First-principles data

Formula	Symmetry	Theory	Result
MgGeSe3	R-3	SevenNet-0 (machine-learned potential)	cell volume (hexagonal axes, 30 atoms) 694.7 Å³; volume per atom 23.16 Å³
Th3O2Te3Cl2	P21/m	r2SCAN+rVV10	cell volume (20 atoms) 485.0 Å³; volume per atom 24.25 Å³
ZrTaGe2	R-3m	PBE	cell volume (hexagonal axes, Z = 3) 231.4 Å³
Y4Hf2As5P	Cm	r2SCAN	cell volume 536.9 Å³; number of formula units Z 2